DFT results

## In2Ga2PSb3 (Amm2, #38), neutral antisite phosphorus on the gallium sublattice (next to 4 Sb), supercell of 32 atoms
optB88-vdW results
theoretical gap between filled and empty levels: 0.000 eV